DFT results

With SevenNet-0+D3(BJ) (machine-learned potential), we obtain for Ga2Al2SbAs3 (Cm) a unit cell volume (16 atoms) of 385.6 Å³.

Calculations on CoPd (P-6m2) with DFT (PBEsol) yield a volume of the conventional unit cell of 25.51 Å³ and a number of formula units Z of 1.

Calculations on Bi2O2Se (I4/mmm) with hybrid DFT (HSE06) yield a unit cell volume of 183.9 Å³ and a number of formula units Z of 2.

Calculations on Sr4Al6O12Te sodalite with DFT (r2SCAN) yield a unit cell volume (Z = 2) of 828.9 Å³ and a volume per atom of 18.02 Å³.